Computed values

Formula, Symmetry, Functional, Remark, Result
tetragonal Fe-Co-Al compound FeCo4Al3, #123, PBEsol, -, total spin moment 5.15 μB/formula unit
monoclinic copper platinum oxide Cu6PtO8, #12, r2SCAN, -, magnetic moment 0.10 μB per formula unit
rhombohedral V-W-Os compound V3W2Os3, #166, r2SCAN, -, magnetic moment per formula unit 2.03 μB
tetragonal titanium tantalum selenide TiTaSe, #129, vdW-DF-cx, -, magnetic moment 0.00 μB per formula unit
ScTeBr, Pmmn, r²SCAN+rVV10, -, magnetic moment 0.00 μB per formula unit
awaruite (Ni3Fe), -, optB88-vdW, -, net magnetic moment 4.68 μB per formula unit
rhombohedral Ni-Cu compound Ni3Cu, #166, BLYP, -, net moment 1.60 μB per formula unit
cubic cobalt indium nitride Co3InN, #221, HSE12s, -, net magnetic moment 3.71 μB per formula unit
Cr4IrCoSi2, P-4m2, PBEsol+SOC, doubtful; another spin order may be lower, total spin moment 2.02 μB per formula unit
orthorhombic strontium indium zirconium oxide Sr23InZr4O32, #65, r²SCAN0, the magnetic order is undecided, total magnetic moment 1.00 μB/formula unit
monoclinic Ta-Ti-Fe compound Ta4TiFe, #12, r2SCAN, -, magnetic moment 0.49 μB per formula unit
cubic MnLi4Br6F, #216, r²SCAN+U+rVV10, -, total magnetic moment per formula unit 4.00 μB